DFT results

Compound, Symmetry, Method, Result
monoclinic CsCePdS3, P2_1/m, r²SCAN+rVV10, dNN(Pd–S) 2.36 Å; dNN(Ce–S) 2.70 Å; dNN(Cs–S) 3.54 Å
MnPdAs2, Pmn21, DFT (r2SCAN), dNN(Mn–As) 2.56 Å; dNN(Pd–As) 2.58 Å
tetragonal Y2Cu3Sn6, I4mm, DFT (r2SCAN), dNN(Cu–Sn) 2.47 Å; distance between nearest tin atoms 2.90 Å; dNN(Y–Cu) 3.15 Å
monoclinic RbK3Pt2As2, Pm, r²SCAN+rVV10, dNN(Pt–As) 2.42 Å; dNN(K–As) 3.31 Å; dNN(Rb–As) 3.38 Å
trigonal La3CoGa2O9, P-3m1, r²SCAN+U, dNN(Co–O) 1.90 Å; dNN(Ga–O) 1.92 Å; dNN(La–O) 2.68 Å
rhombohedral Rb3KCaCl6, R-3c, r²SCAN+rVV10, dNN(Ca–Cl) 2.72 Å; dNN(K–Cl) 3.10 Å; dNN(Rb–Cl) 3.33 Å
tetragonal Y2Ga2Al, P4/mbm, DFT (r2SCAN), distance between nearest gallium atoms 2.55 Å; dNN(Ga–Al) 2.75 Å; dNN(Y–Ga) 2.96 Å
monoclinic LiVCl3, C2/m, r²SCAN+U, dNN(Li–Cl) 2.32 Å; dNN(V–Cl) 2.48 Å
cubic K4NaU3O12, Im-3m, DFT (r2SCAN), dNN(U–O) 1.90 Å; dNN(Na–O) 2.42 Å; dNN(K–O) 3.05 Å
orthorhombic Ba2OIF, Cmme, r²SCAN+rVV10, dNN(Ba–O) 2.48 Å; dNN(Ba–F) 2.65 Å; dNN(Ba–I) 3.78 Å
monoclinic Rb2Ag2GeS4, C2/c, r²SCAN+rVV10, dNN(Ge–S) 2.23 Å; dNN(Ag–S) 2.37 Å; dNN(Rb–S) 3.33 Å
tetragonal V3Cr2, I4/mmm, DFT (r2SCAN), dNN(V–Cr) 2.52 Å
Ni3Cr10O18, P-3, r²SCAN+U, dNN(Cr–O) 1.96 Å; dNN(Ni–O) 2.03 Å
orthorhombic Sc6Rh5Au, Cmmm, DFT (r2SCAN), dNN(Sc–Rh) 2.77 Å; dNN(Sc–Au) 2.83 Å
triclinic Y5Co2In2, P-1, DFT (r2SCAN), distance between nearest cobalt atoms 2.23 Å; dNN(Y–Co) 2.79 Å; distance between nearest indium atoms 3.09 Å
cubic Cs2TlCuF6, Fm-3m, DFT (r2SCAN), dNN(Cu–F) 1.92 Å; dNN(Tl–F) 2.59 Å; dNN(Cs–F) 3.21 Å